First-principles data

According to DFT-r2SCAN, KPrO2 (space group R-3m) (remark: 4f levels left out) has a calculated min. direct gap of 4.08 eV.
According to r2SCAN+rVV10 and r2SCAN, In5As3S3 (space group #25) has a strongest IR peak position of 247 1/cm, an integrated IR intensity (strongest peak) of 503 km/mol, a total IR intensity of 3205 km/mol and a highest longitudinal-optic (LO) polar mode frequency of 378 1/cm.
At the DFT-r2SCAN level, Y6PN2S3 (space group C2/m) shows a dip position in the reflection spectrum of 520 nm and a reflectivity at the dip of 9 %.
According to r2SCAN+rVV10, monoclinic AlNbO4(20-1) on top of orthorhombic Y3GaO6(110) has an ideal work of separation of 0.80 J m-2, a minimum distance across the interface d_min of 1.89 Å and an interface dipole of 0.38 eV.